{"formula": "glassy zirconium-oxygen (33.3 at.% Zr and 66.7 at.% O)", "case": "Zn_Zr, mean over sites", "xc": "DFT-HSE06", "remark": "this method missed its lab check; a learned potential made the glass", "unrelaxed charge transition level from E_VBM, -1 → -2 in the -1 geometry [eV]": 3.21, "vertical transition level (-1 → -2), depth below the conduction band minimum [eV]": 2.05, "unrelaxed charge transition level from E_VBM, -2 → -1 in the -2 geometry [eV]": 0.29, "vertical transition level (-2 → -1), depth below the conduction band minimum [eV]": 4.97}
{"formula": "Sr2Ni9Ga", "sg": "Cmmm", "xc": "DFT-r2SCAN", "ρλ along the worst axis [×10⁻¹⁶ Ω m²]": 17.1, "current spin polarisation P [%]": 25}
{"formula": "AlCo9V2", "sg": "No. 123", "xc": "r2SCAN+SOC", "V orbital magnetic moment (spin quantization axis along c) [μ_B]": -0.017, "V orbital moment for magnetization along the a axis [μ_B]": -0.016}
{"formula": "FeRb2I4", "sg": "No. 4", "xc": "r2SCAN+U+rVV10", "V_zz at the Fe nucleus [×10²¹ V/m²]": 19.1, "iron electric field gradient (EFG) asymmetry parameter": 0.05}
{"formula": "AlGa3Cu4La2", "sg": "No. 115", "xc": "DFT-r2SCAN", "shear modulus G [GPa]": 39.7, "Young's modulus (Y) [GPa]": 104, "Poisson's ratio": 0.31, "ρ [g/cm3]": 6.94, "bulk modulus [GPa]": 92.6, "universal anisotropy index A^U": 0.56}
{"formula": "Cu4In3Sb", "sg": "Cmmm", "xc": "DFT-PBEsol", "remark": "doubtful", "density of states N(E) averaged over approximately E_F ± 0.2 eV [states/eV per atom]": 0.365}
{"formula": "PdTiGe", "sg": "No. 62", "case": "holes", "xc": "r2SCAN+SOC", "remark": "The undoped crystal's own electrons and holes change the coefficient by 10 μV/K or more up to 10²⁰ per cm³ at 300 K, up to 10²¹ at 600 K and up to 10²¹ at 900 K, and the second set's often at heavier doping and lower temperature too. Those values hang on the overlap, and on giving electrons and holes the same relaxation time. HSE06 gives these bands no gap", "maximum PF/τ at room temperature [×10¹⁰ W/(m K² s)]": 18, "maximum PF/τ at 600 K [×10¹⁰ W/(m K² s)]": 22, "maximum PF/τ at 900 K [×10¹⁰ W/(m K² s)]": 15}
{"formula": "zinc-blende SiC", "case": "+1.5% biaxial strain in the (110) plane", "xc": "Tersoff (force field)", "ΔE vs. the undeformed cell [meV/atom]": 7.656, "direction-averaged in-plane stress σ_ip (positive for tension) [GPa]": 8.155}
{"formula": "Nb2Se3S", "sg": "No. 187", "xc": "r2SCAN+rVV10", "Drude plasma frequency [eV]": 1.48, "RMS Fermi velocity [×10⁵ m/s]": 2.26, "ρ_0 × λ [×10⁻¹⁶ Ω m²]": 61.9, "smallest principal plasma frequency [eV]": 1.06, "largest principal plasma frequency [eV]": 1.66, "ρ_0λ along the best axis [×10⁻¹⁶ Ω m²]": 48.7}
{"formula": "MnSbPoO6", "sg": "Cc", "xc": "r2SCAN+U", "Curie point [K]": 16, "mean-field ordering temperature [K]": 22, "Curie–Weiss temperature [K]": 22, "width of the magnon spectrum [meV]": 5.1, "D_sw [meV Å²]": 14, "micromagnetic exchange constant [pJ/m]": 0.19}
{"formula": "Ga3Co4Ge", "sg": "No. 123", "case": "+0.5% uniaxial strain along [110]", "xc": "DFT-PBEsol", "lowest optical-branch frequency at the BZ center (negative for an imaginary mode) [1/cm]": 74.27}
{"formula": "PdCrO2", "sg": "R-3m", "xc": "LAK", "remark": "in its own antiferromagnetic order", "magnetic moment per atom [μB per atom]": 0.0}
{"formula": "Zn2HgTe3", "sg": "No. 44", "xc": "DFT-r2SCAN", "average volume per atom [Å3/atom]": 31}
{"formula": "C6H16N6O10Zn", "sg": "C2/c", "xc": "r2SCAN+rVV10 shifted to the HSE06 gap", "RI at 589 nm (vibration direction 9° from a)": 1.48, "n_b(589 nm)": 1.63, "RI at 589 nm (close to the ab-plane normal)": 1.70}
{"formula": "Ag3LiF4", "sg": "No. 31", "xc": "r2SCAN+SOC", "SOC-induced valence-band spin splitting [meV]": 0.00, "SOC-induced conduction-band spin splitting [meV]": 0.00}
{"formula": "Cu2Ag2TeO6", "sg": "No. 12", "case": "at 300 K", "xc": "DFT-r2SCAN", "cubic anharmonic force as a percentage of the harmonic force at classical thermal displacements": 17, "4ph percentage of the scattering rate of heat-carrying modes": 20, "percentage of lattice thermal conductivity from wave-like tunnelling": 6}
{"formula": "glassy S0.378Te0.252Ge0.24Ga0.13", "xc": "DFT-HSE06", "remark": "a learned potential made the glass", "theoretical energy gap excluding band tails [eV]": 1.825}
{"formula": "Ta4Nb3Ru", "sg": "P4/mmm", "case": "99Ru Mössbauer spectrum", "xc": "DFT-r2SCAN", "chemical isomer shift of Ru relative to ruthenium metal [mm/s]": -0.06, "Mössbauer quadrupole coupling of ruthenium [mm/s]": -0.66, "V_zz at the Ru nucleus [×10²¹ V/m²]": -8.57, "ruthenium electric field gradient (EFG) asymmetry parameter": 0.00}
{"formula": "Nb2Rb5S4Cl9", "sg": "No. 71", "xc": "r2SCAN+rVV10", "S quadrupolar coupling constant C_Q (absolute value) [MHz]": 31.9, "highest ν_NQR(S) [MHz]": 16.1}
{"formula": "Pt2Co2Zr7", "sg": "No. 44", "xc": "DFT-r2SCAN", "elastic stiffness constant C44 [GPa]": 25.2, "elastic stiffness constant C55 [GPa]": 26.8, "elastic stiffness constant C66 [GPa]": 44.2}
{"formula": "C12H9ClN4OS", "sg": "No. 2", "xc": "r2SCAN+rVV10", "energy above hull (E_hull) [meV/atom]": 260, "atomisation energy per atom [eV per atom]": 5.08, "ρ [g/cm3]": 1.65}
{"formula": "Zn3Hg2S3Se2", "sg": "No. 160", "case": "Zn_i (q = 0), 40-atom cell, from the pure elements", "xc": "optPBE-vdW", "ΔE_f [eV]": 1.8}
{"formula": "TiBi3O7", "sg": "No. 20", "xc": "DFT-HSE06", "largest eigenvalue of the hole effective mass tensor [mₑ]": 1.4, "density-of-states mass m_d* for holes [mₑ]": 0.42, "N_v at room temperature [cm^-3]": 6.9e+18}
{"formula": "Cs5AgAs2", "sg": "R-3m", "xc": "r2SCAN+rVV10 shifted to the HSE06 gap", "ordinary-ray index of refraction at a wavelength of 589 nm": 3.11, "RI at 589 nm (along c)": 3.59}